At the HSE level, Cu5NiCa6As6 (P-62m) shows a unit-cell volume (Z = 1) of 359.5 Å³.

At the r²SCAN level, PdGa2O5 (Pnnm) shows a volume of the conventional unit cell (32 atoms) of 408.3 Å³.